DFT results

crystal	symmetry	case	theory	result
MgTe6O13	R-3, No. 148	calculated at 300 K	DFT-r2SCAN	lattice thermal conductivity (a) 1.7 W/(m K); lattice thermal conductivity (b) 1.7 W/(m K); lattice thermal conductivity (c) 1.6 W/(m K)
TiV2Ru	Immm, No. 71	-	DFT-r2SCAN	elastic constant (C44) 118 GPa; elastic constant (C55) 83.4 GPa; elastic constant (C66) 85.8 GPa
CsBSe3	P21/c, No. 14	-	r²SCAN+rVV10	field gradient Vzz (Cs) 5.75 ×10²¹ V/m²; field gradient's asymmetry (Cs) 0.61; quadrupole coupling size (Cs) 0.477 MHz; highest NQR line (Cs) 0.098 MHz; field gradient Vzz (B) -0.32 ×10²¹ V/m²; field gradient's asymmetry (B) 0.07
RuPt2	P4/nmm	-	r²SCAN+rVV10	density 18.70 g/cm³; energy above competing phases 1 meV/atom; cohesive energy 6.34 eV/atom; states at Fermi level 1.09 per eV per atom